Compound & Symmetry & Method & Result \\
\hline
Ca$_6$SiN$_2$Se & R32 & HSE06 & calculated band gap 1.05 eV \\
TiNbCP & R3m & PBEsol & energy of formation -0.89 eV per atom \\
Ti$_2$Ge$_2$SbSe & P4mm & a learned potential, which relaxed it where DFT didn't & volume, as a learned potential alone relaxes it 17.79 Å³ per atom; formation energy, as a learned potential alone relaxes it -0.599 eV per atom; energy above rivals, as a learned potential alone relaxes it 66 meV per atom \\
ZnAl$_3$ZrN$_5$ & R3m & HSE06 & calculated least direct gap 3.19 eV \\
Sc$_3$BCF & P$\bar{3}$m1 & r2SCAN & calculated band gap 0.00 eV \\
Pb$_2$SnSTe$_2$ & P$\bar{3}$m1 & PET-OMAD-S (machine-learned potential) & volume 30.0 Å³ per atom \\
AcCrS3 & Imma & r2SCAN+rVV10 & largest atomic moment 2.69 μB; magnetisation 0.00 T; lead of parallel spins over the best other order -30 meV per magnetic atom \\
UB & Amm2 & r2SCAN & net moment 0.12 μB per atom \\